Compound & Symmetry & Case & experimental value & Functional & Remark & Result \\
\hline
Cs3Ce2AcSe6 & C2/m & - & - & r²SCAN+rVV10 shifted to the HSE06 gap & - & refractive index at long wavelengths 2.04; electronic permittivity 4.15; refractive index at 589 nm 2.10; birefringence at long wavelengths 0.065; birefringence at 589 nm 0.076; Abbe number 24 \\
LiMg$_2$InSb$_4$ & Pc & temperature: 600, bands: hse06, carriers: holes, doping: 19 & - & AMSET without the carriers' screening of phonons (r²SCAN's bands fitted to HSE06's, with spin-orbit coupling) & - & mobility of holes at 600 K by AMSET 36 cm²/(V s); mobility of holes at 600 K by AMSET along the second-best axis 34 cm²/(V s); share of polar phonons in the pure crystal's scattering of holes at 600 K 96 %; rate at which polar phonons scatter holes in the pure crystal at 600 K 78.6 per ps; mobility with 10¹⁹ holes per cm³ at 600 K by AMSET 32 cm²/(V s); conductivity with 10¹⁹ holes per cm³ at 600 K by AMSET 51 S/cm \\
Ni$_2$CuSi$_2$ & Cmcm & - & - & r2SCAN meta-GGA & - & density 6.85 g/cm³; energy above competing phases 72 meV/atom; cohesive energy 4.82 eV/atom; states at Fermi level 0.31 per eV per atom \\
alpha-Hf2O(PO4)2 & C2/m & - & - & r2SCAN meta-GGA & - & magnetic moment 0.00 μB/atom \\
HfZrO4 & Pc & Sc on Hf's site next to Ti on Hf's site, an ordered alloy & - & r2SCAN meta-GGA & - & transition level above valence band (0/-1) 0.14 eV; transition level above valence band (-1/-2) 3.49 eV; transition level above valence band (-2/-3) 4.36 eV \\
Ag2InGaTe4 & I-4 & (001) surface, ending in half a plane of Te over AgGa, from the bulk band edges & - & HSE06 hybrid DFT & - & surface electron affinity 3.93 eV \\
Zr$_4$Fe$_7$Ge$_6$ & Im$\bar{3}$m & - & - & SOGGA11 & doubtful & computed band gap 0.00 eV \\
PbRu$_2$S$_6$ & P$\bar{3}$1m & - & - & r2SCAN meta-GGA & - & volume 18.8 Å³/atom \\
Ba$_2$NbN$_3$ & C2/c & - & - & r2SCAN meta-GGA & - & bulk over shear modulus 2.16; longitudinal sound speed 4.40 km/s; transverse sound speed 2.35 km/s; mean sound speed 2.63 km/s; Debye temperature 287 K; minimum lattice thermal conductivity 0.68 W/(m K) \\
Fd-3m ScNi2(110) on Fm-3m CdF2(110) & - & - & - & r²SCAN+rVV10 & this method failed a lab check: work of separation & work of separation 3.11 J/m² \\
Re$_4$S$_4$Te$_3$Se & R3m & -0.5% isotropic strain within the (0001) plane & - & PET-OMat-S (machine-learned potential) & - & lowest optical phonon at the zone centre (negative if imaginary) 87.94 cm⁻¹ \\
MgZrPd$_2$Ag$_2$In$_2$ & P$\bar{4}$m2 & - & - & r2SCAN meta-GGA & - & plasma frequency 4.12 eV; rms Fermi velocity 5.99 ×10⁵ m/s; resistivity times mean free path 18.9 ×10⁻¹⁶ Ω m²; lowest plasma frequency 3.53 eV; highest plasma frequency 4.38 eV; resistivity times mean free path along best axis 17.2 ×10⁻¹⁶ Ω m² \\
K$_3$Lu(PO$_4$)$_2$ & P$\bar{3}$ & neutral oxygen vacancy ($\mathrm{V_{O}}$), 6g site at (0.07, 0.7, 0.08), under O-rich conditions & - & r2SCAN meta-GGA & - & unrelaxed formation energy 5.07 eV; change of net moment 0.0 μB \\
NaFeBr$_4$ & P2$_1$2$_1$2$_1$ & - & - & r²SCAN+U+rVV10 & - & largest altermagnetic splitting 0.09 eV; mean altermagnetic splitting 0.009 eV; lead of the best altermagnetic order over the best other 2.6 meV per magnetic atom \\
ZnMo$_2$O$_7$ & C2 & - & - & r2SCAN meta-GGA & - & formation energy -1.92 eV/atom \\
Si7Ge2Sn5 & R3m & - & - & r2SCAN meta-GGA & - & formation energy 0.14 eV/atom \\
ZnSiO$_3$(100)/MgH$_2$(101) stack & - & - & - & r²SCAN+rVV10 with HSE06 band edges & - & valence offset (film less substrate) -1.53 eV; conduction offset (film less substrate) -0.858 eV \\
LiZnSeH & R$\bar{3}$m & - & - & PBEsol+D3(BJ) & doubtful: it relaxed to a cell whose proportions differ from the given one's by over 8% & volume 14.6 Å³/atom \\
La$_5$Ta$_2$O$_{12}$ & C2/m & - & - & r2SCAN meta-GGA & - & hole mass (along b) 2.5 m_e \\
Li3MgSi4 & P41 & - & - & r2SCAN meta-GGA & - & computed band gap 0.00 eV \\
AsTe & I4/mmm & - & - & r²SCAN+rVV10 & - & width of hyperbolic range 0.00 eV; mean interband ε2 from 800 to 2500 nm 64 \\
Rh2Co3 & I4/mmm & at 6 GPa & - & WC & - & volume 11.6 Å³/atom \\
NdCoSb$_3$ & Pbcm & - & - & r2SCAN meta-GGA & - & electrons per atom (filled shells, Nd 5d) 2.3; band centre from the Fermi level (filled shells, Nd 5d) -2.68 eV; electrons per atom (filled shells, Co 3d) 8.0; band centre from the Fermi level (filled shells, Co 3d) -1.66 eV; electrons per atom (filled shells, Sb 5s) 1.6; band centre from the Fermi level (filled shells, Sb 5s) -9.57 eV \\
Mn$_3$PdO$_8$·4H$_2$O & P$\bar{1}$ & - & - & r²SCAN+rVV10 & - & bulk modulus 38 GPa \\
cubic ZnIn2S4 & Fd-3m & Ni on Zn's site & - & r²SCAN with HSE06 band edges & - & unpaired electrons (charge +3) 1; unpaired electrons (charge +1) 3; unpaired electrons (charge 0) 2; unpaired electrons (charge -1) 1 \\
high-pressure clinoenstatite (MgSiO$_3$) & - & cobalt substituting for magnesium ($\mathrm{Co_{Mg}}$), Wyckoff position 4e (0, 0.1, 0.25), at the chemical potential limit most favorable to the defect & - & r²SCAN with HSE06 band edges & - & formation energy with Fermi level in mid gap 0.34 eV \\
Co$_4$H & Pm$\bar{3}$m & - & - & r2SCAN meta-GGA & - & bulk modulus 207 GPa \\
Sr$_2$Pt$_2$Sn$_3$ & C2/m & - & - & r2SCAN meta-GGA & - & bulk modulus 64 GPa \\
Mn$_5$Si & Cmmm & - & - & r2SCAN meta-GGA & - & colour CIELAB (L*) 77; colour CIELAB (a*) -1; colour CIELAB (b*) 3; colour CIELAB (C*) 3 \\
Ni3AlSi & C2/m & - & - & r2SCAN meta-GGA & - & elastic constant (C46) 21.9 GPa \\
β-As$_2$Te$_3$ & R$\bar{3}$m & - & As2Te3 (C2/m): formation enthalpy = -9 kcal/mol, or -0.078 eV/atom (298 K) & rev-vdW-DF2 & - & formation energy -0.01 eV/atom \\
NiTi$_3$Sn$_2$(PO$_4$)$_6$ & R3 & - & - & r²SCAN+U and HSE06 & - & elastic constant (C15) -3.2 GPa \\